| Formula | Symmetry | Method | Cell volume [Å³] | Number of atoms in the cell | Volume per atom [Å³] |
|---|---|---|---|---|---|
| CdHg5Te6 | C2 | LDA | 677.7 | 24 | 28.24 |